## tetragonal Ra₂HfSe₂S₂ (space group I4/mmm, no. 139)
r²SCAN+rVV10 results
electron eff. mass (ab plane): 0.20 m_0

## CsNaSr2Cl6 (space group R3)
r²SCAN+rVV10 results
electron density-of-states effective mass: 0.45 m_0
effective conduction band density of states (300 K): 7.5e+18 cm^-3
energy distance from the lowest conduction band to the next: 1.11 eV
hole eff. mass: 5.9 m_0
hole density-of-states effective mass: 13 m_0
effective density of states in the valence band at 300 K: 1.1e+21 cm^-3

## trigonal Li₂HfF₆ (space group P3̄1m, no. 162), Liᵢ defect
r²SCAN with HSE06 band edges results
number of singly occupied orbitals in the +1 charge state: 0.00
number of singly occupied orbitals in the 0 charge state: 1

## NbGe2 (space group Pnma)
r2SCAN results
lowest antisite pair formation energy: 2.27 eV

## cubic Sr₂SnPtO₆ (space group Fm3̄m, no. 225)
r2SCAN results
calculated density: 7.481 g/cc
mean distance to the closest neighbouring atom: 2.171 Å
unit-cell parameter a: 8.038 Å
average nearest-neighbor distance at the 6-coordinate Sn site: 2.018 Å

## PtAg3Cu4 (space group Pmm2), +1.5% biaxial strain in the (010) plane, other dimensions held
r2SCAN results
electronic DOS in a window of about ±0.2 eV centered on the Fermi energy: 0.235 states/eV per atom
E_strain: 5.360 meV/atom
average in-plane normal stress (+ tensile, − compressive): 4.114 GPa

## trigonal KLiPdCl₆ (space group P312, no. 149)
LDA results
theoretical E_g: 1.37 eV

## YGe2NbO8 (space group I-4m2)
HSE06 results
theoretical E_g: 4.53 eV